DFT results

Task: estimate the r2SCAN meta-GGA result for Sr6Rh5O15 (R32).
Answer: net magnetization 0.0 μ_B/atom

Task: estimate the r2SCAN+rVV10 result for CuAsS (Imm2, no. 44).
Answer: net magnetization 0.0 μ_B/atom

Task: estimate the DFT-LDA result for Fe<sub>3</sub>Ni (Immm, no. 71) (same cell size and shape as Fe<sub>3</sub>Pt).
Answer: net magnetization 2.2 μ_B/atom

Task: estimate the GGA-PBEsol result for VFeNi<sub>2</sub> (P4/mmm, no. 123) (remark: doubtful).
Answer: net magnetization 0.2 μ_B/atom